Calculations on monoclinic sodium silver iron oxide NaAg3Fe2O6 (C2/m) with r2SCAN+U yield a volume of the unit cell (24 atoms) of 301.4 Å³.